First-principles data

Task: estimate the r2SCAN+rVV10 result for Sc2SbTe (R3m).
Answer: minimum Sc–Sb interatomic distance 2.85 angstrom and minimum Sc–Te interatomic distance 2.99 angstrom